First-principles data

## Al7Te10 [R32]
r2SCAN+rVV10 results
volume: 32 A^3/atom

## La2Rh4NiPdB2 [I4/mmm], -1.5% [001] uniaxial strain
HSE06 results
volume: 15 A^3/atom